At the PBEsol+DMFT level, Ca2YRuO6 (C2/m) (on the lattice of Ca2ScRuO6) shows a maximum PM-phase persistent d-shell moment of 2.356 Bohr magnetons and a maximum equal-time d-shell moment of 2.664 Bohr magnetons.
According to PBEsol+DMFT, Al8CoFeHf2 (I4/mmm, #139) has a maximum PM-phase persistent d-shell moment of 0.592 Bohr magnetons, a maximum equal-time d-shell moment of 1.705 Bohr magnetons and a mass enhancement m*/m of 1.572.
According to PBEsol+DMFT, the Zn_Ni defect (site 2 of 3) in Ni3PtFe3Mn (Imm2, #44) (dopant: Zn, 16.7%) has a maximum PM-phase persistent d-shell moment of 3.101 Bohr magnetons and a maximum equal-time d-shell moment of 3.375 Bohr magnetons.
According to PBEsol+DMFT, BaMnNiP2 (I-4m2) (+4.5% shear strain between [001] and [100]) has a maximum PM-phase persistent d-shell moment of 0.645 Bohr magnetons, a maximum equal-time d-shell moment of 2.086 Bohr magnetons and a mass enhancement m*/m of 1.449.
At the PBEsol+DMFT level, Sc3Co2Ga (P4/mmm) shows a maximum PM-phase persistent d-shell moment of 0.289 Bohr magnetons, a maximum equal-time d-shell moment of 1.439 Bohr magnetons and a mass enhancement m*/m of 1.469.
At the PBEsol+DMFT level, gamma-MnO2 (C2/m, #12) (remark: not the ground state) shows a maximum PM-phase persistent d-shell moment of 2.913 Bohr magnetons and a maximum equal-time d-shell moment of 3.119 Bohr magnetons.
According to PBEsol+DMFT, Ni2CoPt2Fe2 (C2/m, #12) has a maximum PM-phase persistent d-shell moment of 2.430 Bohr magnetons and a maximum equal-time d-shell moment of 2.714 Bohr magnetons.
At the PBEsol+DMFT level, WV2ZrN2 (Pmma, #51) shows a maximum PM-phase persistent d-shell moment of 0.243 Bohr magnetons, a maximum equal-time d-shell moment of 1.842 Bohr magnetons and a mass enhancement m*/m of 1.228.
At the PBEsol+DMFT level, Co7Fe (Pmmm, #47) shows a maximum PM-phase persistent d-shell moment of 1.931 Bohr magnetons and a maximum equal-time d-shell moment of 2.458 Bohr magnetons.
At the PBEsol+DMFT level, the W_Ni defect in NiCo3 (P63/mmc, #194) (1 out of 6) shows a maximum PM-phase persistent d-shell moment of 0.826 Bohr magnetons and a maximum equal-time d-shell moment of 1.619 Bohr magnetons.
At the PBEsol+DMFT level, a (0001) film of MnAu3 (about 9 Å thick, with Pd for the outermost Au) shows a maximum PM-phase persistent d-shell moment of 4.189 Bohr magnetons and a maximum equal-time d-shell moment of 4.247 Bohr magnetons.
According to PBEsol+DMFT, FeCu2Ga4 (I4/mmm) (on the lattice of FeCu2Al4) has a maximum PM-phase persistent d-shell moment of 0.794 Bohr magnetons, a maximum equal-time d-shell moment of 1.814 Bohr magnetons and a mass enhancement m*/m of 1.714.
At the PBEsol+DMFT level, CrRh2Pb (I4/mmm) (+1% biaxial strain in the (001) plane) shows a maximum PM-phase persistent d-shell moment of 3.804 Bohr magnetons and a maximum equal-time d-shell moment of 3.985 Bohr magnetons.
At the PBEsol+DMFT level, AlIr2Mo (P4/mmm, #123) (constrained to the MoNi2Al lattice) shows a maximum PM-phase persistent d-shell moment of 0.085 Bohr magnetons, a maximum equal-time d-shell moment of 1.728 Bohr magnetons and a mass enhancement m*/m of 1.061.
At the PBEsol+DMFT level, TiAlC2 (P-6m2) shows a maximum PM-phase persistent d-shell moment of 0.000 Bohr magnetons, a maximum equal-time d-shell moment of 1.457 Bohr magnetons and a mass enhancement m*/m of 1.010.
According to PBEsol+DMFT, AlMnRuZr (F-43m, #216) has a maximum PM-phase persistent d-shell moment of 2.250 Bohr magnetons and a maximum equal-time d-shell moment of 2.751 Bohr magnetons.
At the PBEsol+DMFT level, MnZrGe (P-62m, #189) (constrained to the TaMnGe lattice) shows a maximum PM-phase persistent d-shell moment of 1.081 Bohr magnetons, a maximum equal-time d-shell moment of 2.206 Bohr magnetons and a mass enhancement m*/m of 2.062.
According to PBEsol+DMFT, Nb2CoIrPt8 (P-4m2) has a maximum PM-phase persistent d-shell moment of 1.887 Bohr magnetons and a maximum equal-time d-shell moment of 1.975 Bohr magnetons.
According to PBEsol+DMFT, a (001)-oriented surface of NiAgO2 (C2/c, #15) (7.4 Å slab) has a maximum PM-phase persistent d-shell moment of 1.222 Bohr magnetons and a maximum equal-time d-shell moment of 1.552 Bohr magnetons.
At the PBEsol+DMFT level, RhNbSi (F-43m, #216) shows a maximum PM-phase persistent d-shell moment of 0.050 Bohr magnetons and a maximum equal-time d-shell moment of 1.708 Bohr magnetons.
At the PBEsol+DMFT level, TiZrAs2Se2 (Imm2, #44) shows a maximum PM-phase persistent d-shell moment of 0.000 Bohr magnetons, a maximum equal-time d-shell moment of 1.562 Bohr magnetons and a mass enhancement m*/m of 1.051.
According to PBEsol+DMFT, Co2Pd5Cu (I4/mmm) has a maximum PM-phase persistent d-shell moment of 1.878 Bohr magnetons and a maximum equal-time d-shell moment of 1.981 Bohr magnetons.
According to PBEsol+DMFT, Pt3NiO8 (P-3m1, #164) has a maximum PM-phase persistent d-shell moment of 0.220 Bohr magnetons and a maximum equal-time d-shell moment of 1.240 Bohr magnetons.
According to PBEsol+DMFT, ZnAuNi2 (I4/mmm, #139) (-0.75% equibiaxial strain in (001)) has a maximum PM-phase persistent d-shell moment of 0.189 Bohr magnetons, a maximum equal-time d-shell moment of 0.968 Bohr magnetons and a mass enhancement m*/m of 1.828.
At the PBEsol+DMFT level, a (010)-oriented surface of NiScP (Pnma, #62) (7.4 Å slab) shows a maximum PM-phase persistent d-shell moment of 0.052 Bohr magnetons and a maximum equal-time d-shell moment of 0.991 Bohr magnetons.
According to PBEsol+DMFT, InAlGa2Mn2 (Cm, #8) has a maximum PM-phase persistent d-shell moment of 1.580 Bohr magnetons, a maximum equal-time d-shell moment of 2.434 Bohr magnetons and a mass enhancement m*/m of 3.300.
According to PBEsol+DMFT, a (111)-oriented surface of Ni3Rh (Pm-3m, #221) (8.2 Å slab) has a maximum PM-phase persistent d-shell moment of 0.431 Bohr magnetons, a maximum equal-time d-shell moment of 1.236 Bohr magnetons and a mass enhancement m*/m of 2.078.
According to PBEsol+DMFT, VS2 (P42/mnm, #136) has a maximum PM-phase persistent d-shell moment of 0.408 Bohr magnetons, a maximum equal-time d-shell moment of 1.827 Bohr magnetons and a mass enhancement m*/m of 1.415.
According to PBEsol+DMFT, Sr3Fe2PbO9 (P-3m1) has a maximum PM-phase persistent d-shell moment of 3.763 Bohr magnetons and a maximum equal-time d-shell moment of 3.922 Bohr magnetons.
At the PBEsol+DMFT level, PdMn2Hf3 (P4/mmm, #123) (+1% equibiaxial strain in (110)) shows a maximum PM-phase persistent d-shell moment of 0.299 Bohr magnetons, a maximum equal-time d-shell moment of 1.807 Bohr magnetons and a mass enhancement m*/m of 1.265.
According to PBEsol+DMFT, CrAs2Se6 (R3, #146) ((0001) plane strained biaxially by +2.4%, remaining dimensions unchanged) has a maximum PM-phase persistent d-shell moment of 2.754 Bohr magnetons and a maximum equal-time d-shell moment of 3.101 Bohr magnetons.
At the PBEsol+DMFT level, Nb2W5 (R-3m) (-2% biaxial strain in the (11-20) plane) shows a maximum PM-phase persistent d-shell moment of 0.000 Bohr magnetons, a maximum equal-time d-shell moment of 1.700 Bohr magnetons and a mass enhancement m*/m of 1.022.